Simulation summary

We ran r2SCAN on Ba9Sn3N2 (space group P-3m1) and found that its ω_p is 0.80 eV, its rms band velocity at the Fermi level is 2.53 ×10⁵ m/s, its product of electrical resistivity ρ and carrier mean free path λ is 243 ×10⁻¹⁶ Ω m², its lowest Drude plasma frequency is 0.79 eV, its max. plasma freq. is 0.82 eV and its resistivity scaling figure of merit ρλ for the best axis is 240 ×10⁻¹⁶ Ω m².

We ran r2SCAN on Sr3Rh2Zn2 (space group Pbcm) and found that its ω_p is 1.91 eV, its rms band velocity at the Fermi level is 2.83 ×10⁵ m/s, its product of electrical resistivity ρ and carrier mean free path λ is 41.8 ×10⁻¹⁶ Ω m², its lowest Drude plasma frequency is 1.85 eV, its max. plasma freq. is 1.98 eV and its resistivity scaling figure of merit ρλ for the best axis is 37.7 ×10⁻¹⁶ Ω m².

When Pt6In2H (space group Fm-3m) is calculated with r2SCAN, the ω_p is 3.67 eV, the rms band velocity at the Fermi level is 3.88 ×10⁵ m/s and the product of electrical resistivity ρ and carrier mean free path λ is 15.7 ×10⁻¹⁶ Ω m².

When RhPtZn (space group Cm) is calculated with r2SCAN, the ω_p is 5.76 eV, the rms band velocity at the Fermi level is 5.85 ×10⁵ m/s, the product of electrical resistivity ρ and carrier mean free path λ is 8.99 ×10⁻¹⁶ Ω m², the lowest Drude plasma frequency is 4.60 eV, the max. plasma freq. is 7.25 eV and the resistivity scaling figure of merit ρλ for the best axis is 5.79 ×10⁻¹⁶ Ω m².

When Co4Ni4Rh (space group I4/mmm) is calculated with r2SCAN, the ω_p is 5.93 eV, the rms band velocity at the Fermi level is 3.99 ×10⁵ m/s, the product of electrical resistivity ρ and carrier mean free path λ is 7.89 ×10⁻¹⁶ Ω m², the lowest Drude plasma frequency is 5.76 eV, the max. plasma freq. is 6.01 eV and the resistivity scaling figure of merit ρλ for the best axis is 7.81 ×10⁻¹⁶ Ω m².

We ran r2SCAN on Ni4RhPt4 (space group I4/mmm) and found that its ω_p is 5.63 eV, its rms band velocity at the Fermi level is 4.14 ×10⁵ m/s, its product of electrical resistivity ρ and carrier mean free path λ is 8.12 ×10⁻¹⁶ Ω m², its lowest Drude plasma frequency is 5.61 eV, its max. plasma freq. is 5.65 eV and its resistivity scaling figure of merit ρλ for the best axis is 7.88 ×10⁻¹⁶ Ω m².

When V4RuRh4 (space group I4/mmm) is calculated with r2SCAN, the ω_p is 3.09 eV, the rms band velocity at the Fermi level is 2.35 ×10⁵ m/s, the product of electrical resistivity ρ and carrier mean free path λ is 13.9 ×10⁻¹⁶ Ω m², the lowest Drude plasma frequency is 2.69 eV, the max. plasma freq. is 3.76 eV and the resistivity scaling figure of merit ρλ for the best axis is 10.5 ×10⁻¹⁶ Ω m².

We ran r2SCAN on MoPd6Cu (space group P4/mmm) and found that its ω_p is 3.14 eV, its rms band velocity at the Fermi level is 2.97 ×10⁵ m/s, its product of electrical resistivity ρ and carrier mean free path λ is 17.5 ×10⁻¹⁶ Ω m², its lowest Drude plasma frequency is 2.10 eV, its max. plasma freq. is 3.55 eV and its resistivity scaling figure of merit ρλ for the best axis is 14.5 ×10⁻¹⁶ Ω m².

We ran r2SCAN on MgCuAl (space group Fmmm) and found that its ω_p is 6.63 eV, its rms band velocity at the Fermi level is 10.3 ×10⁵ m/s, its product of electrical resistivity ρ and carrier mean free path λ is 11.9 ×10⁻¹⁶ Ω m², its lowest Drude plasma frequency is 5.54 eV, its max. plasma freq. is 7.18 eV and its resistivity scaling figure of merit ρλ for the best axis is 9.99 ×10⁻¹⁶ Ω m².

When V6CoPt (space group Pm-3) is calculated with r2SCAN, the ω_p is 3.21 eV, the rms band velocity at the Fermi level is 2.50 ×10⁵ m/s, the product of electrical resistivity ρ and carrier mean free path λ is 13.9 ×10⁻¹⁶ Ω m² and the transport spin polarisation is -32 %.

When VMo2Cr3 (space group Cmmm) is calculated with r2SCAN, the ω_p is 5.81 eV, the rms band velocity at the Fermi level is 6.66 ×10⁵ m/s, the product of electrical resistivity ρ and carrier mean free path λ is 10.1 ×10⁻¹⁶ Ω m², the lowest Drude plasma frequency is 5.30 eV, the max. plasma freq. is 6.14 eV and the resistivity scaling figure of merit ρλ for the best axis is 9.19 ×10⁻¹⁶ Ω m².

When La3MnAl3Sn2 (space group P-62m) is calculated with r2SCAN, the ω_p is 1.81 eV, the rms band velocity at the Fermi level is 2.58 ×10⁵ m/s, the product of electrical resistivity ρ and carrier mean free path λ is 41.2 ×10⁻¹⁶ Ω m², the lowest Drude plasma frequency is 1.79 eV, the max. plasma freq. is 1.86 eV and the resistivity scaling figure of merit ρλ for the best axis is 39.3 ×10⁻¹⁶ Ω m².